At the r²SCAN+rVV10 level, P4/mcc NbTe4(110) on C2/c Nb2O5(001) shows a shortest distance across the interface of 2.95 angstrom and an interface dipole potential of -1.18 eV.

At the r2SCAN meta-GGA level, SrPtAg4 (space group P-6m2) shows a volume of 20.8 Å^3/atom.

At the r²SCAN+U level, CsMnCl3·2H2O (space group Pcca) shows a band gap pressure coefficient of 98.4 meV/GPa, a calculated volume deformation potential of the band gap aV of -1.79 eV, a calculated hydrostatic deformation potential of the lowest direct gap (dE/d ln V) of -1.79 eV, a relative change in magnetic moment per unit volumetric strain, (dM/M)/(dV/V) of 0.01 and a bulk modulus −V(∂P/∂V) of 18.2 GPa.

According to r2SCAN meta-GGA, AgBiTeO₆ (space group No. 163) has an electron occupation of the 4d subshell per silver atom of 9.8, a silver 4d band centre (filled states only, Fermi level at zero) of -1.26 eV, an electron occupation of the 6s subshell per bismuth atom of 1.1, a bismuth 6s band centre (filled states only, Fermi level at zero) of -10.18 eV, an electron occupation of the 6p subshell per bismuth atom of 1.1 and a bismuth 6p band centre (filled states only, Fermi level at zero) of -5.30 eV.

At the r2SCAN meta-GGA level, YPt₂Sn₂ (space group No. 129) shows a 450 nm reflectance of 42 %, a 550 nm reflectance of 45 %, a 633 nm reflectance of 57 % and a 650 nm reflectance of 58 %.

At the DFT (PBEsol) level, Na₂GeN₂ (space group No. 139) (+1.5% biaxial strain parallel to (100), zero out-of-plane strain) shows a calculated minimum direct band gap of 0.525 eV.

At the MACE-MPA-0 (machine-learned potential) level, BaPbTa₂S₆ (space group No. 123) (remark: without LO-TO splitting) shows an ω_max(Γ) of 385 cm⁻¹.

According to r²SCAN+rVV10, a TaB₂(0001) (P6/mmm)/SrO(100) (Fm-3m) stack has a shortest distance across the interface of 2.05 angstrom and an interface dipole potential of 4.59 eV.

According to GAM, ZrGeO4 (space group Cmmm) (-3% biaxial strain in the (001) plane) has a minimum optical phonon frequency ω_min at the Γ point (imaginary modes negative) of 117.2 cm⁻¹, an orientationally averaged electronic relative permittivity εr,∞ of 4.828 and a directionally averaged long-wavelength refractive index of 2.197.

According to r2SCAN meta-GGA, MgHgZn₂S₄ (space group No. 121) (T = 300 K) has a cutoff frequency for 50% of the phonon heat transport of 26 cm⁻¹ and a cutoff frequency for 90% of the phonon heat transport of 123 cm⁻¹.

At the r²SCAN+rVV10 level, a BiOCl(001) (P4/nmm)/Cu₃TaS₄(100) (P-43m) stack shows a shortest distance across the interface of 2.34 angstrom.

According to r2SCAN meta-GGA, TiPt8 on Ge(111) has an areal energy density of the interface of -0.25 J m-2.